Computed values

| formula | symmetry | theory | Cr 3d orbital occupancy per atom | chromium 3d band centre (filled states only, Fermi level at zero) [eV] | Pd 4d orbital occupancy per atom | palladium 4d band centre (filled states only, Fermi level at zero) [eV] | Ga 4s orbital occupancy per atom | gallium 4s band centre (filled states only, Fermi level at zero) [eV] |
|---|---|---|---|---|---|---|---|---|
| CrPd14Ga | P4/mmm | r2SCAN meta-GGA | 4.8 | -1.88 | 9.3 | -2.62 | 1.1 | -7.06 |